Cd₂SeTe (space group P4̄m2, #115); r2SCAN and r2SCAN+rVV10; largest Pockels coefficient 5.28 pm/V; largest n3r 100 pm/V; largest n3r over the permittivity along the field 9.65 pm/V
sodium tetrathiostannate (space group P4̄2₁c, #114); DFT (r2SCAN); largest Pockels coefficient 1.43 pm/V; largest n3r 10.6 pm/V; largest n3r over the permittivity along the field 1.36 pm/V
rhombohedral barium titanate; DFT (r2SCAN); largest Pockels coefficient 26.9 pm/V; largest n3r 311 pm/V; largest n3r over the permittivity along the field 11.3 pm/V
CsTlBr4 (space group P212121); r2SCAN and r2SCAN+rVV10; largest Pockels coefficient 5.07 pm/V; largest n3r 34.3 pm/V; largest n3r over the permittivity along the field 4.57 pm/V
In2AlF9 (space group P321); DFT (r2SCAN); largest Pockels coefficient 0.36 pm/V; largest n3r 1.01 pm/V; largest n3r over the permittivity along the field 0.18 pm/V
HgZnS2 (space group Pmn21); DFT (r2SCAN); largest Pockels coefficient 7.63 pm/V; largest n3r 132 pm/V; largest n3r over the permittivity along the field 9.66 pm/V
CdN₃O₆Tl (space group R3, #146); DFT (r2SCAN); largest Pockels coefficient 5.21 pm/V; largest n3r 31.1 pm/V; largest n3r over the permittivity along the field 2.89 pm/V
Zn5Se4S (space group P3m1); DFT (r2SCAN); largest Pockels coefficient 2.46 pm/V; largest n3r 37.8 pm/V; largest n3r over the permittivity along the field 3.99 pm/V
monoclinic Cu₂S₃Si; DFT (r2SCAN); largest Pockels coefficient 3.08 pm/V; largest n3r 69.2 pm/V; largest n3r over the permittivity along the field 7.15 pm/V
AgMg2InS4 (space group I-42m); DFT (r2SCAN); largest Pockels coefficient 1.81 pm/V; largest n3r 19.5 pm/V; largest n3r over the permittivity along the field 2.55 pm/V
CaGa4O7 (space group Pmn21); DFT (r2SCAN); largest Pockels coefficient 5.05 pm/V; largest n3r 27.2 pm/V; largest n3r over the permittivity along the field 1.74 pm/V
SrMg₂BiSb (strontium magnesium bismuth antimonide) (space group P3m1, #156); r2SCAN and r2SCAN+rVV10; largest Pockels coefficient 0.89 pm/V; largest n3r 25.1 pm/V; largest n3r over the permittivity along the field 1.63 pm/V
MgGaAlO₄ (magnesium gallium aluminum oxide) (space group P4₁22, #91); DFT (r2SCAN); largest Pockels coefficient 0.00 pm/V; largest n3r 0.02 pm/V; largest n3r over the permittivity along the field 0.00 pm/V
BaSb2F12 (space group P-1); r2SCAN+rVV10; largest Pockels coefficient 0.00 pm/V; largest n3r 0.00 pm/V; largest n3r over the permittivity along the field 0.00 pm/V
Mg₂SSe (space group P3m1, #156); DFT (r2SCAN); largest Pockels coefficient 1.52 pm/V; largest n3r 12.4 pm/V; largest n3r over the permittivity along the field 1.78 pm/V
CdTe (space group P6422); r2SCAN and r2SCAN+rVV10; largest Pockels coefficient 1.46 pm/V; largest n3r 47.8 pm/V; largest n3r over the permittivity along the field 2.66 pm/V